{"compound": "Pb2Cd2S3Te", "space_group": "Pm, no. 6", "method": "DFT (PBEsol)", "incompressibility [GPa]": 35}
{"compound": "Rb2InScS4", "space_group": "P2/m, no. 10", "method": "DFT (PBEsol)", "lowest zone-center optical phonon frequency (negative if imaginary) [1/cm]": 60.23, "average ε∞": 5.929, "static refractive index n(0) averaged over directions": 2.435}
{"compound": "γ-Sr2GeSe4", "system": "Li replacing Sr, 4b site (0.25, 0.19, 0.45)", "method": "DD-RSH-CAM", "remark": "further charges may be stable", "(0/+) level relative to the valence band maximum [eV]": 0.51, "donor ionization energy (0/+) [eV]": 2.78, "acceptor ionization energy (-/0) [eV]": 0.64, "(-/0) level's depth below the conduction band minimum [eV]": 2.65}
{"compound": "Mg2MnN2", "space_group": "C2/m", "method": "r2SCAN meta-GGA", "avg. spin mag. moment per Mn (own + induced) [μB]": 3.4}
{"compound": "Pt4AuZn5", "space_group": "P4/mmm, no. 123", "method": "r2SCAN meta-GGA", "PDOS(EF) of platinum 5d orbitals per eV per atom of Pt": 0.17, "PDOS(EF) of gold 5d orbitals per eV per atom of Au": 0.086, "PDOS(EF) of zinc 3d orbitals per eV per atom of Zn": 0.008}
{"compound": "Cd3STe2", "space_group": "Imm2, no. 44", "system": "-2% isotropic strain within the (001) plane", "method": "r2SCAN+rVV10", "total energy per atom referenced to zero strain [meV/atom]": 3.555, "mean in-plane normal stress in the tension-positive convention [GPa]": -0.854}
{"compound": "OsRuFe2P8", "space_group": "C2/m, no. 12", "method": "mTASK", "theoretical bandgap energy [eV]": 0.76}
{"compound": "AlN", "space_group": "P4_2/mnm, no. 136", "system": "N self-interstitial", "method": "r2SCAN with HSE06 band edges", "(3-/-) level relative to the valence band maximum [eV]": 4.76, "(3-/-) level's depth below the conduction band minimum [eV]": 0.44}